Simulation summary

| compound | symmetry | functional | remark | highest-frequency Γ mode without LO–TO splitting [cm⁻¹] |
|---|---|---|---|---|
| Ca3PbS4 | P4/mmm | PBEsol | without LO-TO splitting | 275 |